| formula | space group | theory | result |
|---|---|---|---|
| trigonal ZnSiCl6 | P-3, #147 | r²SCAN | unit cell volume 551.8 Å³; number of formula units Z 3 |
| trigonal LaSnTe3 | P-31m, #162 | r²SCAN+D3(BJ) | volume of the conventional unit cell (10 atoms) 385.6 Å³ |
| cubic titania | Fm-3m, #225 | GGA-PBEsol | unit cell volume (Z = 4) 109.4 Å³; volume per atom 9.116 Å³ |
| monoclinic AuPa(PO4)2 | C2/m, #12 | r²SCAN | volume of the conventional unit cell 432.7 Å³; number of formula units Z 2 |
| CuAu-ordered GaAlN2 | P-4m2 | PET-OMat-S (machine-learned potential) | cell volume 44.76 Å³; number of atoms in the cell 4 |
| tetragonal VWPt4 | P4/mmm, #123 | r²SCAN | cell volume V (Z = 1) 89.94 Å³ |
| monoclinic ZrSnGe2 | C2/m, #12 | r²SCAN | conventional cell volume (Z = 40) 3360 Å³; volume per atom 21.00 Å³ |
| Al54Nb13W14O81 | P321 | r²SCAN | volume of the unit cell (162 atoms) 1612 Å³; volume per atom 9.950 Å³ |
| tetragonal Mg4In3Sn | P4/mmm, #123 | TPSS | unit cell volume (Z = 1) 185.3 Å³; volume per atom 23.16 Å³ |
| Ca4NiO6 | R-3c | r²SCAN+U | cell volume V (hexagonal axes, Z = 6) 793.3 Å³; volume per atom 12.02 Å³ |
| orthorhombic LaY3Al2 | Pmc2_1, #26 | r²SCAN | volume of the unit cell (Z = 2) 333.1 Å³ |
| LiAcPuO5 | C2/c | r²SCAN+U | volume of the unit cell 497.3 Å³; number of atoms in the cell 32 |
| orthorhombic YMgSi3 | Cmcm, #63 | r²SCAN | unit cell volume 381.0 Å³; number of atoms in the cell 20 |
| orthorhombic AgSe | Cccm, #66 | LDA | volume of the conventional unit cell (8 atoms) 192.0 Å³; volume per atom 24.00 Å³ |
| hexagonal ScGaO3 | P6_3/mmc, #194 | GGA-PBEsol | unit cell volume 109.7 Å³; number of atoms in the cell 10; volume per atom 10.97 Å³ |
| HgGeS | P3m1 | r²SCAN+rVV10 | unit cell volume 75.16 Å³; number of atoms in the cell 3; volume per atom 25.05 Å³ |
| Ag2GaInS4 | I-4 | LDA | cell volume 348.0 Å³; number of formula units Z 2 |
| trigonal dirubidium oxide (Rb2O) | P-3m1, #164 | optB86b-vdW | volume of the conventional unit cell 87.00 Å³; number of formula units Z 1 |
| TiSi2N4 | Pnma | r²SCAN | volume of the unit cell (28 atoms) 304.6 Å³ |
| rhombohedral V3FeO6 | R3, #146 | HSE | conventional cell volume (hexagonal axes, Z = 3) 304.9 Å³ |
| cubic Cs2NaZnF6 | Fm-3m, #225 | SevenNet-0 (machine-learned potential) | volume of the unit cell 697.1 Å³; number of formula units Z 4 |
| CsCl-type LiPd | Pm-3m, #221 | r²SCAN | unit-cell volume 26.20 Å³; number of formula units Z 1 |
| cubic HoPtSb | F-43m, #216 | GGA-PBE | conventional cell volume (12 atoms) 286.8 Å³ |
| cubic V2Co3RhGa2 | Pn-3m, #224 | r²SCAN | volume of the unit cell 197.0 Å³; number of formula units Z 2; volume per atom 12.31 Å³ |
| orthorhombic W2TeO9 | Cmmm, #65 | PET-OMAD-S (machine-learned potential) | cell volume (Z = 2) 365.4 Å³; volume per atom 15.22 Å³ |
| monoclinic BiPTe2Br2 | Pm, #6 | PET-OMat-S+D3(BJ) (machine-learned potential) | cell volume V (Z = 1) 183.7 Å³; volume per atom 30.62 Å³ |
| monoclinic SnPbSi2CGe3 | Cm, #8 | GGA-PBEsol | unit-cell volume 350.4 Å³; number of atoms in the cell 16; volume per atom 21.90 Å³ |
| orthorhombic Y3BiTe2 | Immm, #71 | r²SCAN+rVV10 | cell volume V 355.9 Å³; number of atoms in the cell 12 |
| tetragonal BaVNiSb2 | I-4m2, #119 | r²SCAN+rVV10 | volume of the unit cell (10 atoms) 249.6 Å³ |
| hexagonal LiSrAg2 | P6_3/mmc, #194 | r²SCAN | unit cell volume 198.3 Å³; number of atoms in the cell 8 |
| Ca3Hf2TiIr3Ga3 | Imm2 | HSE | volume of the unit cell (Z = 2) 415.7 Å³ |
| Mg2GeSiAs4 | I-4 | r²SCAN | volume of the conventional unit cell 384.3 Å³; number of atoms in the cell 16 |